First-principles data

## Hg2CuKBr6 [#1]
r²SCAN+rVV10 results
nearest neighbours (Cu–Br): 2.33 Å
nearest neighbours (Hg–Br): 2.48 Å
nearest neighbours (K–Br): 3.17 Å

## ThSrBr6 [#51], V_Sr defect
r²SCAN+rVV10 with HSE06 band edges results
transition level above valence band (-1/-2): 1.38 eV
transition level below conduction band (-1/-2): 2.43 eV

## thiospinel Cr4FeCuS8
r2SCAN meta-GGA results
Curie temperature: 348 K
mean field temperature: 465 K
Curie Weiss temperature: -359 K
magnon bandwidth: 91 meV
spin wave stiffness: 415 meV Å²
exchange stiffness: 4.8 pJ/m
lab value: Cu0.5Fe0.5Cr2S4 (alloy, spinel, Fd-3m): Curie temperature = 340 K (polycrystal, measured at 5 kOe)

## GeO [#57], holes
r²SCAN + spin-orbit coupling results
Seebeck coefficient at 600 K (doping 1e+18 per cm³): 697 μV/K
Seebeck coefficient at 600 K (doping 1e+19 per cm³): 499 μV/K
Seebeck coefficient at 600 K (doping 1e+20 per cm³): 301 μV/K
Seebeck coefficient at 600 K (doping 1e+21 per cm³): 117 μV/K

## ZrO(NO3)2 [Pna21]
r²SCAN+rVV10 results
net magnetic moment: 0.0 μB per atom

## ordered ferroelectric Hf0.5Zr0.5O2, C diffusing interstitially, charge state +4
HSE06 hybrid DFT results
migration barrier (along [1 0 0]): 0.96 eV

## ordered ZnS0.2Se0.4Te0.4 [#8], P_Se defect (site 1 of 2), 1 of 6 replaced
PET-MAD-S 1.6 (machine-learned potential) results
substitution energy: 1.4 eV

## ordered InP0.4As0.4Sb0.2 [#5]
r2SCAN meta-GGA results
volume: 29 Å³ per atom

## Tl4VBr7 [C2/m]
r²SCAN+U+rVV10 shifted to the HSE06 gap results
refractive index at 589 nm (along b): 2.24
refractive index at 589 nm (at 32° from a): 2.26
refractive index at 589 nm (at 47° from c): 2.39

## SbCl3 [#62]
r²SCAN+rVV10 results
volume: 28 Å³ per atom

## FeBiSr2O6 [#14]
r²SCAN+U results
bulk modulus: 146 GPa

## melt-quenched amorphous Si0.9Y0.1O1.95
r²SCAN+rVV10 results
remark: a learned potential made the glass; the cells have voids
harmonic heat capacity (500 K): 0.892 J/(g K)
harmonic heat capacity (600 K): 0.949 J/(g K)